Simulation summary

DFT (r2SCAN) run on Ca4Ti4GeSi3O20 [P1] finished: maximum polar-mode LO frequency ω_LO = 1011 1/cm
AM05 run on tetragonal intermetallic Au2Sn [I4/mmm, No. 139] (remark: doubtful) finished: Fermi velocity averaged over the Fermi surface = 10.94 10⁵ m/s
r²SCAN+U run on rhombohedral barium gadolinium manganese oxide (Ba4GdMn3O12) [R-3m, No. 166] finished: Drude plasma frequency = 0.73 eV, Fermi velocity v_F (rms) = 0.77 ×10⁵ m/s, interconnect figure of merit ρλ = 77.1 ×10⁻¹⁶ Ω m², lowest Drude plasma frequency = 0.47 eV, max. plasma freq. = 0.82 eV, ρλ along the most favorable axis = 61.7 ×10⁻¹⁶ Ω m²
r²SCAN+U run on perovskite KVF3 [Pm-3m, No. 221] finished: antiferromagnetic ordering temperature = 101 K, T_MF = 140 K, paramagnetic Curie temperature θ_p = -142 K, width of the magnon spectrum = 24 meV, maximum spin wave speed c_max = 8.7 km/s; vs measured: Néel temperature = 120 K (perovskite), Curie-Weiss temperature = -220 K (cubic perovskite, magnetic susceptibility)
DFT (r2SCAN) run on monoclinic intermetallic MnIrPt6 [C2/m, No. 12] finished: Mn spin moment magnitude (with SOC) = 4.00 μB, Ir spin moment magnitude (with SOC) = 0.20 μB
DFT (r2SCAN) run on Hf3ZrNi4 [Pmm2] finished: Fermi velocity (RMS average) = 4.00 10⁵ m/s, ħω_p,a = 4.13 eV, b-axis plasma frequency = 3.37 eV, ħω_p,c = 3.40 eV
DFT-PBEsol run on tetragonal yttrium zirconium phosphide (Y2ZrP3) [I4/mmm, No. 139] finished: lowest zone-center optical phonon frequency (negative if imaginary) = 103.5 1/cm
DFT (r2SCAN) run on orthorhombic protactinium plutonium sulfide (PaPuS3) [Pnma, No. 62] finished: Fermi-level DOS projected onto Pa 6d orbitals (per eV per Pa atom) = 0.13, Fermi-level DOS projected onto Pa 5f orbitals (per eV per Pa atom) = 0.79, Fermi-level DOS projected onto Pu 6d orbitals (per eV per Pu atom) = 0.13, Fermi-level DOS projected onto Pu 5f orbitals (per eV per Pu atom) = 0.95, Fermi-level DOS projected onto S 3p orbitals (per eV per S atom) = 0.030
r²SCAN+rVV10 run on ErAgTe2 [P-421m], at 300 K finished: a-axis lattice thermal conductivity = 1.3 W/(m·K), κ_lat (b axis) = 1.3 W/(m·K), κ_lat (c axis) = 1.2 W/(m·K)
r²SCAN with HSE06 band edges run on cubic ordered Mg0.25Zn0.75S [P-43m, No. 215], Zn_i defect, optimal growth conditions for forming the defect (remark: further charges may be stable) finished: formation energy E_f of the defect with charge +2 for a Fermi level at the top of the valence band = -1.84 eV, formation energy E_f of the defect with charge 0 for a Fermi level at the top of the valence band = 3.53 eV, formation energy E_f of the defect with charge -1 for a Fermi level at the top of the valence band = 7.05 eV, formation energy E_f of the defect with charge -2 for a Fermi level at the top of the valence band = 10.89 eV, formation energy E_f of the defect with charge -3 for a Fermi level at the top of the valence band = 15.16 eV
DFT (r2SCAN) run on Sr2AcPaO6 [P21/c] finished: hull distance = 21 meV/atom, energy of cohesion = 6.60 eV atom⁻¹, ρ_calc = 7.07 g/cc, formation enthalpy with spin-orbit coupling = -3.554 eV atom⁻¹
DFT (r2SCAN) run on SrAuO2 [C2/m] finished: maximum polar-mode LO frequency ω_LO = 643 1/cm
DFT (r2SCAN) run on monoclinic intermetallic PtCuAl3 [P2_1/m, No. 11] finished: average Bader charge of Pt = -3.99 e, average Bader charge of Cu = -1.13 e, average Bader charge of Al = 1.70 e
DFT (r2SCAN) run on monoclinic RbNa2GeF8 [P2/m, No. 10] finished: NN Ge–F separation = 1.80 Å, nearest-neighbour spacing d(F–F) = 1.94 Å, NN Na–F separation = 2.26 Å, NN Rb–F separation = 2.79 Å
DFT (r2SCAN) run on Ag2RuF6 [P42/mnm] finished: electron DOS effective mass = 15 m_e, conduction-band effective DOS at 300 K = 1.5e+21 per cm³, energy separation to the next conduction band of the same spin = 0.00 eV, spin splitting between the conduction band edges = 1.37 eV, m_h* = 4.9 m_e, valence-band density-of-states effective mass = 5.8 m_e
TASK run on tetragonal AlScCu2O2Te2 [P4mm, No. 99] finished: electronic density of states near the Fermi level (within about 0.2 eV) = 0.140 states/eV per atom
DFT (r2SCAN) run on N in place of Si at the interface of NiSi(100) on Si(111), 1.3×10¹⁴ per cm² (remark: another sort of site lies lower; the contact is strongly strained; an idealized interface; this method failed its lab check) finished: substitutional impurity energy in the bulk of the silicon, referenced to the principal interfacial site = 1.95 eV, energy change on moving from the main interface site to an interstitial site in the bulk of silicon = 1.68 eV, relative energy ΔE (Si site, Si atomic layer 6, main interface site = 0) = 1.86 eV, site energy when replacing a host atom in the third silicon atomic layer, with the main interface site taken as zero = 1.16 eV, interstitial site energy at the interface, referenced to the main interface site = -0.17 eV, E(Si site, 2nd atomic layer of Si) − E(main interface site) = 0.00 eV
r²SCAN with HSE06 band edges run on monoclinic Cu2SiSe3 [Cc, No. 9], P_Si defect, optimal growth conditions for forming the defect finished: formation energy E_f of the defect with charge +1 for a Fermi level at the top of the valence band = 1.20 eV, formation energy E_f of the defect with charge 0 for a Fermi level at the top of the valence band = 1.64 eV, formation energy E_f of the defect with charge -1 for a Fermi level at the top of the valence band = 2.48 eV
DFT (r2SCAN) run on tetragonal titanium copper phosphide (TiCu2P) [I4_1/amd, No. 141] finished: ω_p = 3.1 eV, rms Fermi velocity = 0.30 ×10⁶ m/s, sum of the spin-up and spin-down DOS at the Fermi energy = 0.53 per eV per atom, λ_ep = 0.46, transport electron-phonon coupling constant = 0.39, λ_tr-weighted median phonon energy = 24 meV
hybrid DFT (HSE06) run on (110) cubic antiperovskite Sr3BiN surface, top layer half a plane of Sr, then SrBiN, from the bulk band edges (remark: The ionisation energy lies outside the usual range, so it may be wrong) finished: surface ionization potential = 1.8 eV
PET-OMat-S (machine-learned potential) run on orthorhombic intermetallic LaAuInGa2 [Imm2, No. 44] (remark: without LO-TO splitting) finished: highest Γ-point phonon frequency = 211 1/cm
DFT-PBEsol run on triclinic gallium iron nitride (GaFeN8) [P-1, No. 2] finished: v_t (polycrystal) = 5.495 km/s, elastic Debye temperature θ_D = 912.6 K
DFT (r2SCAN) run on monoclinic BaPt(AsO4)2 [C2/m, No. 12] finished: electron polaron coupling constant α = 4.94, conduction-band polaron binding energy = 197 meV, ⟨ħω_LO⟩ = 37 meV
r²SCAN+U shifted to the HSE06 gap run on monoclinic iron oxide (Fe5O8) [C2/m, No. 12] finished: zero-frequency electronic refractive index = 2.41, ε_inf = 5.80, index of refraction at 589 nm = 2.64, long-wavelength refractive-index anisotropy = 0.190, birefringence at a wavelength of 589 nm = 0.414, E_onset (direct absorption, α = 1/μm) = 1.79 eV